Simulation summary

Compound, Space group, Theory, Result
Ba2Pt4AgGe3, P-4m2, r2SCAN, ρλ along the worst axis 32.3 ×10⁻¹⁶ Ω m²
orthorhombic SrNi₅Sb₂, #71, r2SCAN, ρλ along the worst axis 20.8 ×10⁻¹⁶ Ω m²
rhombohedral Y₅Sc₃S₈, #166, r2SCAN, ρλ along the worst axis 11.0 ×10⁻¹⁶ Ω m²
monoclinic Ti₈GaSi₂, #12, r2SCAN, ρλ along the worst axis 56.8 ×10⁻¹⁶ Ω m²
orthorhombic CeAl₂AmO₆, #44, r²SCAN+U, ρλ along the worst axis 290 ×10⁻¹⁶ Ω m²; spin polarization P of the electric current 100 %
tetragonal ScRh₃Al₂, #123, r2SCAN, ρλ along the worst axis 27.1 ×10⁻¹⁶ Ω m²
VPd6Hg, P4/mmm, r2SCAN, ρλ along the worst axis 25.1 ×10⁻¹⁶ Ω m²
LaFeCoB2, I-4m2, r2SCAN, ρλ along the worst axis 26.4 ×10⁻¹⁶ Ω m²